Calculated properties

Formula & Symmetry & Functional & Formation energy [eV per atom] \\
\hline
InWN3 & R3c & GGA-PBEsol & -0.11 \\